PBEsol predicts that orthorhombic RuNi3Ge2Si2 (Amm2) has a cell volume V of 199.4 Å³ and a number of atoms in the cell of 16.

r2SCAN gives tetragonal Sr5Rh2Sb (I4/mcm) a cell volume V (Z = 4) of 1015 Å³.

r2SCAN+rVV10 gives LiAg2IrF8 (P2/m) a cell volume V of 164.4 Å³, a number of formula units Z of 1 and a volume per atom of 13.70 Å³.

r2SCAN gives orthorhombic Ti2Sn3O10 (Cmm2) a cell volume V (60 atoms) of 685.2 Å³ and a volume per atom of 11.42 Å³.

PBE predicts that body-centered cubic Ti has a cell volume V of 34.50 Å³ and a number of atoms in the cell of 2.

r2SCAN predicts that NaMo(PO4)F (C2/c) has a cell volume V of 394.2 Å³, a number of atoms in the cell of 32 and a volume per atom of 12.32 Å³.

HSE06 gives Sr4BiTeSBr (I-4m2) a cell volume V of 557.2 Å³ and a number of formula units Z of 2.

MACE-MPA-0 (machine-learned potential) predicts that tetragonal LaPdZn2Si (I4mm) has a cell volume V of 191.8 Å³, a number of formula units Z of 2 and a volume per atom of 19.18 Å³.